Task: estimate the r²SCAN result for Er4Rh7Sb6 (Im-3m).
Answer: elastic modulus c11 208 GPa, elastic modulus c12 100 GPa and elastic modulus c44 66.8 GPa

Task: estimate the r2SCAN+U result for Na2UO2(BO3) (Cmcm).
Answer: elastic modulus c44 50.3 GPa, elastic modulus c55 31.4 GPa and elastic modulus c66 26.2 GPa

Q: What does r²SCAN give for CuPdP2O7 (C2/c)?
A: The elastic modulus c44 is 75.0 GPa, the elastic modulus c55 is 46.7 GPa, the elastic modulus c66 is 44.4 GPa, the elastic modulus c15 is -9.9 GPa, the elastic modulus c25 is 19.1 GPa and the elastic modulus c35 is 19.6 GPa.

Task: estimate the r²SCAN result for YAuAl2 (Cmcm).
Answer: elastic modulus c11 195 GPa, elastic modulus c12 57.0 GPa, elastic modulus c13 84.6 GPa, elastic modulus c22 213 GPa, elastic modulus c23 50.2 GPa and elastic modulus c33 154 GPa

Task: estimate the r2SCAN+U result for Ag4FeF8 (C2/m).
Answer: elastic modulus c44 12.8 GPa, elastic modulus c55 16.5 GPa, elastic modulus c66 12.3 GPa, elastic modulus c15 13.7 GPa and elastic modulus c35 11.6 GPa

Task: estimate the r²SCAN result for LiCuO (I4/mmm).
Answer: elastic modulus c11 142 GPa, elastic modulus c12 86.5 GPa, elastic modulus c13 44.1 GPa, elastic modulus c33 109 GPa, elastic modulus c44 25.3 GPa and elastic modulus c66 70.4 GPa

Task: estimate the r2SCAN+rVV10 result for LaY5Sb6 (C2/m).
Answer: elastic modulus c44 54.4 GPa, elastic modulus c55 54.3 GPa, elastic modulus c66 40.0 GPa, elastic modulus c15 -20.0 GPa, elastic modulus c25 20.0 GPa and elastic modulus c35 -0.1 GPa

Task: estimate the r²SCAN result for D023 MnPd3.
Answer: elastic modulus c11 200 GPa, elastic modulus c12 148 GPa, elastic modulus c13 140 GPa, elastic modulus c33 203 GPa, elastic modulus c44 84.7 GPa and elastic modulus c66 86.0 GPa

Task: estimate the r2SCAN and HSE06 result for SrRuTeO6 (P312).
Answer: elastic modulus c11 230 GPa, elastic modulus c12 122 GPa, elastic modulus c13 56.0 GPa, elastic modulus c33 107 GPa, elastic modulus c44 39.8 GPa and elastic modulus c15 -15.1 GPa

Task: estimate the r²SCAN result for Zr3GeO (Cmcm).
Answer: elastic modulus c11 238 GPa, elastic modulus c12 125 GPa, elastic modulus c13 116 GPa, elastic modulus c22 208 GPa, elastic modulus c23 103 GPa and elastic modulus c33 312 GPa

Task: estimate the r2SCAN+rVV10 result for Ca6N2Te3 (R-3c).
Answer: elastic modulus c11 99.6 GPa, elastic modulus c12 30.1 GPa, elastic modulus c13 19.0 GPa, elastic modulus c33 132 GPa, elastic modulus c44 29.4 GPa and elastic modulus c14 1.7 GPa

Task: estimate the r²SCAN result for Y3GeO7 (C2221).
Answer: elastic modulus c11 246 GPa, elastic modulus c12 87.1 GPa, elastic modulus c13 120 GPa, elastic modulus c22 258 GPa, elastic modulus c23 127 GPa and elastic modulus c33 283 GPa

Task: estimate the r²SCAN result for Mg4Au3Ga (P4/mmm).
Answer: elastic modulus c11 99.9 GPa, elastic modulus c12 72.1 GPa, elastic modulus c13 71.2 GPa, elastic modulus c33 85.3 GPa, elastic modulus c44 51.5 GPa and elastic modulus c66 48.8 GPa

Q: What does r²SCAN give for BaSn2F6 (C2/c)?
A: The elastic modulus c11 is 62.4 GPa, the elastic modulus c12 is 14.4 GPa, the elastic modulus c13 is 16.3 GPa, the elastic modulus c22 is 27.9 GPa, the elastic modulus c23 is 19.4 GPa and the elastic modulus c33 is 59.0 GPa.

Q: What does r²SCAN give for MnP-type zirconium monotelluride (Pnma)?
A: The elastic modulus c44 is 48.7 GPa, the elastic modulus c55 is 64.0 GPa and the elastic modulus c66 is 87.1 GPa.

Task: estimate the r2SCAN+rVV10 result for C11H11CaNO7 (P-1).
Answer: elastic modulus c44 6.6 GPa, elastic modulus c55 5.8 GPa, elastic modulus c66 19.4 GPa, elastic modulus c14 0.5 GPa, elastic modulus c15 6.4 GPa and elastic modulus c16 -6.7 GPa

Task: estimate the r²SCAN result for Sr2MgCu3As4 (P-4m2).
Answer: elastic modulus c11 120 GPa, elastic modulus c12 55.2 GPa, elastic modulus c13 45.3 GPa, elastic modulus c33 127 GPa, elastic modulus c44 49.0 GPa and elastic modulus c66 28.8 GPa

Q: What does r²SCAN give for Sc8SiTe3 (Pm)?
A: The elastic modulus c46 is 0.8 GPa.

Q: What does r2SCAN+rVV10 give for MgSb2Te4 (C2/m)?
A: The elastic modulus c11 is 56.0 GPa, the elastic modulus c12 is 20.4 GPa, the elastic modulus c13 is 23.5 GPa, the elastic modulus c22 is 77.0 GPa, the elastic modulus c23 is 27.8 GPa and the elastic modulus c33 is 52.4 GPa.

Q: What does r²SCAN give for La2Mg4NiAu (Amm2)?
A: The elastic modulus c11 is 73.8 GPa, the elastic modulus c12 is 48.0 GPa, the elastic modulus c13 is 31.9 GPa, the elastic modulus c22 is 73.1 GPa, the elastic modulus c23 is 40.6 GPa and the elastic modulus c33 is 99.4 GPa.

Task: estimate the r2SCAN+rVV10 result for CH4FMgNa3O7P2 (P2_1/m).
Answer: elastic modulus c44 17.7 GPa, elastic modulus c55 29.2 GPa, elastic modulus c66 25.8 GPa, elastic modulus c15 1.8 GPa, elastic modulus c25 -2.2 GPa and elastic modulus c35 4.0 GPa

Task: estimate the r²SCAN result for La4Pt3Zn (Pmm2).
Answer: elastic modulus c44 25.3 GPa, elastic modulus c55 9.6 GPa and elastic modulus c66 20.7 GPa

Task: estimate the r²SCAN result for SrCa2WN4 (Pmn2_1).
Answer: elastic modulus c11 142 GPa, elastic modulus c12 97.9 GPa, elastic modulus c13 80.7 GPa, elastic modulus c22 123 GPa, elastic modulus c23 62.5 GPa and elastic modulus c33 82.4 GPa

Task: estimate the r²SCAN result for Ca2Pd2Ga (C2/c).
Answer: elastic modulus c11 114 GPa, elastic modulus c12 46.1 GPa, elastic modulus c13 57.6 GPa, elastic modulus c22 98.5 GPa, elastic modulus c23 46.6 GPa and elastic modulus c33 105 GPa

Q: What does r2SCAN+rVV10 give for C10H6CdN10O6 (C2/c)?
A: The elastic modulus c44 is 7.5 GPa, the elastic modulus c55 is 9.9 GPa, the elastic modulus c66 is 13.3 GPa, the elastic modulus c15 is 3.6 GPa, the elastic modulus c25 is 0.5 GPa and the elastic modulus c35 is 3.5 GPa.

Task: estimate the r²SCAN result for Mg2Pt3O8 (C2/m).
Answer: elastic modulus c44 73.8 GPa, elastic modulus c55 56.6 GPa, elastic modulus c66 26.9 GPa, elastic modulus c15 23.2 GPa, elastic modulus c25 -11.6 GPa and elastic modulus c35 0.2 GPa

Task: estimate the r2SCAN+rVV10 result for CaSb3Se6 (P2_1/m).
Answer: elastic modulus c44 11.5 GPa, elastic modulus c55 9.0 GPa, elastic modulus c66 19.2 GPa, elastic modulus c15 1.3 GPa, elastic modulus c25 3.2 GPa and elastic modulus c35 -0.3 GPa

Task: estimate the r²SCAN result for NiIrGa2 (P4/mmm).
Answer: elastic modulus c11 295 GPa, elastic modulus c12 144 GPa, elastic modulus c13 189 GPa, elastic modulus c33 220 GPa, elastic modulus c44 89.6 GPa and elastic modulus c66 81.8 GPa

Task: estimate the r²SCAN result for Pd8InP2 (C2/m).
Answer: elastic modulus c11 237 GPa, elastic modulus c12 119 GPa, elastic modulus c13 133 GPa, elastic modulus c22 257 GPa, elastic modulus c23 134 GPa and elastic modulus c33 219 GPa

Q: What does r²SCAN give for Na4TiO4 (P-1)?
A: The elastic modulus c24 is 8.3 GPa, the elastic modulus c25 is 0.3 GPa, the elastic modulus c26 is 3.0 GPa, the elastic modulus c34 is 3.0 GPa, the elastic modulus c35 is -9.1 GPa and the elastic modulus c36 is 2.6 GPa.

Task: estimate the r²SCAN result for Na3Ga(PO4)2 (P-1).
Answer: elastic modulus c45 -1.9 GPa, elastic modulus c46 2.0 GPa and elastic modulus c56 -1.1 GPa

Q: What does r2SCAN+rVV10 give for rock-salt neptunium monotelluride?
A: The elastic modulus c11 is 180 GPa, the elastic modulus c12 is 4.5 GPa and the elastic modulus c44 is 12.9 GPa.